According to DFT-LDA, Al1 Ni1 Zn1 (Pmmm, no. 47) has a cell volume V (3 atoms) of 42.41 Å³ and a volume per atom of 14.14 Å³.